BaSi2O2N2 (space group Pbcn), N vacancy defect; r²SCAN with HSE06 band edges; acceptor ionization energy (0/1-): 4.02 eV; charge-state transition level (0/1-) under the CBM: 0.42 eV
Ag2MgSiTe4 (space group I-42m), P at the Si position; DFT-HSE06; charge-state transition level (1+/0) referenced to the VBM: 0.59 eV; donor ionization energy (1+/0): 0.84 eV; acceptor ionization energy (0/1-): 1.02 eV; charge-state transition level (0/1-) under the CBM: 0.40 eV